Calculations on RhMo₂Ti₈ (space group C2/m) with DFT-r2SCAN yield a maximum ρλ over the transport axes of 17.4 ×10⁻¹⁶ Ω m².
With DFT-r2SCAN, we obtain for ZnCu₂SiTe₂Se₂ (space group Fmm2) a principal component of the electric field gradient at the selenium site of 24.6 ×10²¹ V/m² and a Se-site field-gradient asymmetry parameter of 0.20.
Calculations on LiFeSe2 (space group P-42m) with r2SCAN+rVV10 yield an E_form of -0.75 eV atom⁻¹.
Calculations on PbNiIrCd (space group F4̄3m) with DFT-PBEsol yield a lowest zone-center optical phonon frequency (negative if imaginary) of 77.73 cm-1.